{"formula": "Pb3MgPtTe5", "sg": "R3m", "xc": "BEEF-vdW", "unit-cell volume (hexagonal axes) [Å³]": 939.2, "number of atoms in the cell": 30, "volume per atom [Å³]": 31.31}